With r2SCAN, we obtain for AgErTe₂ (silver erbium telluride) (space group P4̄2₁m, #113) (remark: 4f levels left out) a holes' deformation potential of 1.8 eV, a mobility of holes at 600 K by AMSET along the second-best axis of 35 cm²/(V s) and a conductivity with 10¹⁹ holes per cm³ at 600 K by AMSET of 103 S/cm.

With strained cells' levels (r2SCAN, without spin-orbit coupling), we obtain for SrCu2O2 (space group I41/amd) (temperature: 300, bands: hse06, carriers: holes, doping: 19) a holes' deformation potential of 0.9 eV.

With strained cells' levels (r2SCAN, without spin-orbit coupling), we obtain for wurtzite beryllia (space group P6₃mc, #186) (temperature: 300, bands: hse06, carriers: holes, doping: 19) a holes' deformation potential of 2.4 eV.